Simulation summary

## magnesium gallium aluminum oxide MgGaAlO₄ [#74]
HSE06 results
lowest zone-center optical phonon frequency (negative if imaginary): 160.5 cm-1

## copper zinc bromide Cu₂ZnBr₄ [#111]
HISS results
lowest zone-center optical phonon frequency (negative if imaginary): 47.74 cm-1

## MgCd7S4Se4 [P3m1]
PET-OMat-S (machine-learned potential) results
lowest zone-center optical phonon frequency (negative if imaginary): 19.33 cm-1

## chromium gallium carbide (Cr₂GaC) [#12]
PET-OMat-S (machine-learned potential) results
lowest zone-center optical phonon frequency (negative if imaginary): 111.8 cm-1